Computed values

compound; space group; functional; ΔE_f [eV per atom]
orthorhombic CsHgScS3; No. 63; r2SCAN+rVV10; -1.4
orthorhombic Zn4FeO5; No. 39; r2SCAN+U; -1.6